Q: What does DFT-PBEsol give for magnesium copper arsenide (MgCuAs) (P3m1)?
A: The unit cell volume (Z = 2) is 108.6 Å³.

Q: What does DFT-r2SCAN give for indium molybdenum nitride (InMoN2) (P-31m)?
A: The unit cell volume is 605.8 Å³ and the number of atoms in the cell is 48.

Task: estimate the PBE+D3 result for antimony(III) sulfide (C2/m).
Answer: unit cell volume (Z = 4) 503.9 Å³

Task: estimate the PBE+U result for magnesium manganese oxide (Mg2Mn3O8) (Pmn2_1).
Answer: unit cell volume 275.1 Å³, number of formula units Z 2 and volume per atom 10.58 Å³

Q: What does r2SCAN+rVV10 give for CsSbTeSe (R3m)?
A: The unit cell volume (hexagonal axes, Z = 3) is 424.7 Å³ and the volume per atom is 35.39 Å³.

Task: estimate the vdW-DF3-opt2 result for In2Na2GeS6 (Cc).
Answer: unit cell volume 1105 Å³ and number of formula units Z 4

Q: What does DFT-r2SCAN give for intermetallic CoNi2Pd (P4/mmm)?
A: The unit cell volume (Z = 1) is 47.68 Å³.

Task: estimate the DFT-r2SCAN result for CuNi2Te4 (Fd-3m).
Answer: unit cell volume 1261 Å³ and number of formula units Z 8